* Zn₈La₂Ca [Immm]: r2SCAN meta-GGA density 6.07 g/cm³
* FeWMn₆ [Amm2]: DFT (PBEsol) (remark: doubtful) density 10.42 g/cm³, mean distance to the nearest neighbour 2.407 Å, lattice constant a 3.892 Å, lattice constant b 5.952 Å, lattice constant c 7.832 Å, mean distance from the Mn site to its first shell of neighbours 2.529 Å
* BeLiPS₄ [I4̄]: r2SCAN meta-GGA density 2.17 g/cm³, energy above competing phases 2 meV/atom, cohesive energy 3.78 eV/atom
* Sn₃STe₄Se [P1]: rVV10 density 5.968 g/cm³, mean distance to the nearest neighbour 2.869 Å, lattice constant a 7.156 Å, lattice constant b 7.160 Å, lattice constant c 7.184 Å, mean distance from Se to its 3 nearest neighbours 2.848 Å
* Al₂ScSi [I4̄m2]: r2SCAN meta-GGA density 3.220 g/cm³, mean distance to the nearest neighbour 2.749 Å, lattice constant a 3.888 Å, lattice constant c 8.668 Å, mean distance from the Sc site to its 12 nearest neighbours 2.857 Å
* CdAs2 [I4122]: optB86b-vdW density 5.76 g/cm³, energy above competing phases -13 meV/atom; vs observed: density 5.88 g/cm³ (tetragonal)
* Cr₃NiO₆ [Pc]: r2SCAN+U density 5.38 g/cm³, energy above competing phases 29 meV/atom, states at Fermi level 0.21 per eV per atom
* NiPdPtCu [P4mm]: r2SCAN meta-GGA density 13.3 g/cm³